DFT results

triclinic In2MgSeS3 (space group P1, No. 1)
functional: DFT-r2SCAN
unit cell volume: 184.6 Å³
number of formula units Z: 1

monoclinic In2TeS4 (space group C2/m, No. 12)
functional: DFT-r2SCAN
unit cell volume (14 atoms): 367.9 Å³

tetragonal Sn4InCo (space group P4/mmm, No. 123)
functional: DFT-PBEsol
unit cell volume (Z = 1): 144.8 Å³

trigonal Ga4CdBaO8 (space group P-31m, No. 162)
functional: r2SCANh
unit cell volume: 186.3 Å³
number of atoms in the cell: 14

orthorhombic AuSc2Y (space group Immm, No. 71)
functional: DFT-r2SCAN
unit cell volume (8 atoms): 192.8 Å³

monoclinic ZnMgO2 (space group Cm, No. 8)
functional: DFT (LDA)
unit cell volume: 186.1 Å³
number of formula units Z: 4
volume per atom: 11.63 Å³

Al4NAs3 (space group Pmm2)
functional: DFT-PBEsol
unit cell volume (Z = 1): 151.8 Å³

monoclinic PbMg2GeP2As2 (space group C2, No. 5)
functional: DFT-PBEsol
unit cell volume (16 atoms): 405.1 Å³

rhombohedral Ag6Te2Se6BrCl (space group R3m, No. 160)
functional: DFT-r2SCAN
unit cell volume (hexagonal axes): 1359 Å³
number of formula units Z: 3

tetragonal CuNi (space group P4/nmm, No. 129)
functional: DFT-PBEsol
unit cell volume (Z = 2): 43.10 Å³

rhombohedral Ga2Fe12Mn3Ba2 (space group R-3m, No. 166)
functional: DFT-PBE
unit cell volume (hexagonal axes, Z = 3): 823.6 Å³
volume per atom: 14.45 Å³

tetragonal Ga5RuU (space group P4/mmm, No. 123)
functional: DFT-PBEsol
remark: not the ground state
unit cell volume (7 atoms): 122.5 Å³